Computed values

formula & space group & functional & remark & result \\
\hline
Al$_2$ClITe$_2$ & P1 & rVV10 & - & unit cell volume 206.9 Å³; number of formula units Z 1 \\
CoFeNi & Imm2 & PBEsol & - & unit cell volume (6 atoms) 64.04 Å³; volume per atom 10.67 Å³ \\
2H-WS2 & P63/mmc & HSE06+D3 & - & volume of the unit cell (Z = 2) 107.8 Å³ \\
CuZn2InSe4 & I-42m & r²SCAN+rVV10 & - & volume of the conventional unit cell (Z = 2) 372.8 Å³ \\
Ni$_4$PtV$_3$ & I4/mmm & r2SCAN & - & volume of the unit cell 191.5 Å³; number of atoms in the cell 16; volume per atom 11.97 Å³ \\
CsGa$_{25}$Ge$_{23}$Te$_{24}$ & R3 & r²SCAN+rVV10 & - & cell volume (hexagonal axes) 6975 Å³; number of formula units Z 3; volume per atom 31.85 Å³ \\
rock-salt scandium monoarsenide & - & r2SCAN & - & unit cell volume 164.1 Å³; number of formula units Z 4 \\
kesterite copper zinc tin selenide & I-4 & HSE06 & - & unit cell volume (16 atoms) 375.1 Å³ \\
SrCdSnH2 & P3m1 & r2SCAN & - & unit cell volume (Z = 1) 97.04 Å³ \\
SnGeSeTe3 & Cmc21 & rev-vdW-DF2 & - & cell volume V 711.2 Å³; number of formula units Z 4 \\
AmCa$_2$O$_6$Sb & Pc & r2SCAN & - & cell volume (20 atoms) 267.8 Å³ \\
PtAu2Cu & Cmmm & EAM (force field) & - & cell volume 120.0 Å³; number of atoms in the cell 8; volume per atom 15.00 Å³ \\
BrCdF$_2$Tl & P4mm & rev-vdW-DF2 & - & cell volume 121.1 Å³; number of formula units Z 1; volume per atom 24.21 Å³ \\
F$_6$InLiSn & R3 & r2SCAN & - & cell volume (hexagonal axes, Z = 3) 405.0 Å³ \\
Cl$_2$Cs$_3$I$_2$K & I4/mmm & r2SCAN & - & volume of the conventional unit cell 792.1 Å³; number of formula units Z 2 \\
FeMo$_7$ & Im-3m & EAM (force field) & - & volume of the unit cell (Z = 2) 243.1 Å³; volume per atom 15.20 Å³ \\
BaCdGa$_4$O$_8$ & P-31m & r²SCANh & - & unit cell volume 186.3 Å³; number of formula units Z 1 \\
Ca$_2$In & Cmcm & r2SCAN & doubtful: the cell's symmetry or starting geometry may have kept it from a lower structure & volume of the unit cell (12 atoms) 396.4 Å³; volume per atom 33.03 Å³ \\
BMoTa & Cmcm & PBEsol & - & volume of the unit cell 151.0 Å³; number of formula units Z 4 \\
AsB$_2$K$_6$P$_3$ & P1 & PBEsol & - & unit cell volume 343.5 Å³; number of formula units Z 1; volume per atom 28.62 Å³ \\
CsLaMoO$_5$ & P4/nmm & PET-MAD-S 1.6 (machine-learned potential) & - & unit-cell volume 303.2 Å³; number of formula units Z 2 \\
HT-clinoenstatite magnesium metasilicate & - & rigid-ion Morse (force field) & - & cell volume V (40 atoms) 441.6 Å³ \\
CaCrCsF$_6$ & F-43m & r2SCAN & - & cell volume (Z = 4) 602.3 Å³; volume per atom 16.73 Å³ \\
BaPb3S4 & Cmmm & AM05 & - & unit cell volume (Z = 2) 446.5 Å³ \\